{"compound": "SrHgSb2O7", "space_group": "P4122", "method": "G0W0 with the Bethe-Salpeter equation (from r²SCAN)", "remark": "estimated for the indirect exciton, with the direct one at 2.66 eV", "calculated optical gap E_opt from G_0W_0 plus the Bethe-Salpeter equation [eV]": 2.30}
{"compound": "ordered Hf0.5Ti0.5O2", "space_group": "P21212", "experiment": "Hf0.5Ti0.5O2 (orthorhombic, Pbcn): optical gap = 3.42 eV (film, annealed, indirect allowed transition, XPS Hf:Ti 0.38:0.62, optical absorption)", "method": "G0W0 with the Bethe-Salpeter equation (from r²SCAN)", "calculated optical gap E_opt from G_0W_0 plus the Bethe-Salpeter equation [eV]": 3.95, "G0W0-BSE energy of the first direct exciton [eV]": 3.95, "calculated electron–hole binding energy counted in the optical gap E_opt [eV]": 0.62}